monoclinic Y₂S₃(101̄) grown on cubic PbTiO₃(100); r2SCAN+rVV10 with HSE06 band edges; valence band offset (Y₂S₃ relative to PbTiO₃): 0.631 eV; conduction band offset (Y₂S₃ relative to PbTiO₃): 0.266 eV
trigonal Cs₂PtC₂(112̄0) grown on monoclinic InNbO₄(010); r2SCAN+rVV10 with HSE06 band edges; valence band offset (Cs₂PtC₂ relative to InNbO₄): 3.48 eV; conduction band offset (Cs₂PtC₂ relative to InNbO₄): 0.12 eV
cubic Si(110) grown on tetragonal CuAlSe₂(110); r2SCAN+rVV10 with HSE06 band edges (remark: not checked against measurements); valence band offset (Si relative to CuAlSe₂): 0.67 eV; conduction band offset (Si relative to CuAlSe₂): -0.52 eV
orthorhombic FeP₂(010) grown on tetragonal CuInS₂(103); r2SCAN+rVV10 with HSE06 band edges; valence band offset (FeP₂ relative to CuInS₂): -0.573 eV; conduction band offset (FeP₂ relative to CuInS₂): -0.147 eV
tetragonal AlGaAs₂(001) [zincblende (100)] grown on tetragonal ZnSnP₂(100), lattice match 2; r2SCAN+rVV10 (remark: not checked against measurements); valence band offset (AlGaAs₂ relative to ZnSnP₂): 0.01 eV; conduction band offset (AlGaAs₂ relative to ZnSnP₂): 0.09 eV
P-421m BaSe3(100) on R-3m SrNiF6(10-10); r2SCAN+rVV10 with HSE06 band edges; valence band offset (BaSe₃ relative to SrNiF₆): 2.80 eV; conduction band offset (BaSe₃ relative to SrNiF₆): 0.82 eV
rhombohedral SrCN₂(011̄2) grown on cubic Si(110); r2SCAN+rVV10 with HSE06 band edges; valence band offset (SrCN₂ relative to Si): -3.32 eV; conduction band offset (SrCN₂ relative to Si): -0.0233 eV
cubic ZrO₂(111) grown on rhombohedral KLaO₂(0001); r2SCAN+rVV10 with HSE06 band edges; valence band offset (ZrO₂ relative to KLaO₂): -3.96 eV; conduction band offset (ZrO₂ relative to KLaO₂): -4.09 eV
orthorhombic AgCu₂PS₄(110) grown on tetragonal ZrSiO₄(110); r2SCAN+rVV10 with HSE06 band edges; valence band offset (AgCu₂PS₄ relative to ZrSiO₄): 3.21 eV; conduction band offset (AgCu₂PS₄ relative to ZrSiO₄): -0.78 eV
trigonal SrMg₂Sb₂(0001) grown on tetragonal Ag₂BaGeS₄(100); r2SCAN+rVV10 with HSE06 band edges; valence band offset (SrMg₂Sb₂ relative to Ag₂BaGeS₄): 1.54 eV; conduction band offset (SrMg₂Sb₂ relative to Ag₂BaGeS₄): 1.21 eV
rhombohedral Al₂O₃(0001) grown on cubic PbS(111); r2SCAN+rVV10 with HSE06 band edges; valence band offset (Al₂O₃ relative to PbS): -3.99 eV; conduction band offset (Al₂O₃ relative to PbS): 3.76 eV
cubic Si(111) grown on tetragonal NbO₂(101); r2SCAN+rVV10 with HSE06 band edges; valence band offset (Si relative to NbO₂): 0.554 eV; conduction band offset (Si relative to NbO₂): 0.153 eV
TiO₂(112) (I4₁/amd) grown on tetragonal CaWO₄(001); r2SCAN+rVV10 with HSE06 band edges; valence band offset (TiO₂ relative to CaWO₄): 0.859 eV; conduction band offset (TiO₂ relative to CaWO₄): -1.13 eV
rhombohedral LaSb₅O₁₂(101̄4) grown on tetragonal InGaAs₂(100) [zincblende (110)]; r2SCAN+rVV10 with HSE06 band edges; valence band offset (LaSb₅O₁₂ relative to InGaAs₂): -2.62 eV; conduction band offset (LaSb₅O₁₂ relative to InGaAs₂): 1.53 eV
Fm-3m CaF2(111) on Fm-3m Rb2PtCl6(111); r2SCAN+rVV10 with HSE06 band edges; valence band offset (CaF₂ relative to Rb₂PtCl₆): -1.59 eV; conduction band offset (CaF₂ relative to Rb₂PtCl₆): 4.89 eV
cubic SiGe(110) grown on cubic RuSi(110); r2SCAN+rVV10 with HSE06 band edges; valence band offset (SiGe relative to RuSi): 0.00 eV; conduction band offset (SiGe relative to RuSi): 0.32 eV